| compound | space group | theory | remark | bulk modulus [GPa] |
|---|---|---|---|---|
| BiPdTeO6 | P-31c | r2SCAN | In frozen waves, with the same functional and other k-points, the mode nearest to the one at 182 cm⁻¹ lies at 170, so that frequency is doubtful; In frozen waves, with the same functional and other k-points, the mode nearest to the one at 382 cm⁻¹ lies at 358, so that frequency is doubtful | 137 |
| dichromium boride | Fddd | r2SCAN | - | 125 |
| beta-V2O(PO4) | I4_1/amd | r²SCAN+U | In frozen waves, with the same functional and other k-points, the mode nearest to the one at 139i cm⁻¹ lies at 50i, so that frequency is doubtful; In frozen waves, with the same functional and other k-points, the mode nearest to the one at 231 cm⁻¹ lies at 216, so that frequency is doubtful | 173 |
| Cu1 Ga1 Zr1 | P6_3/mmc | r2SCAN | - | 129 |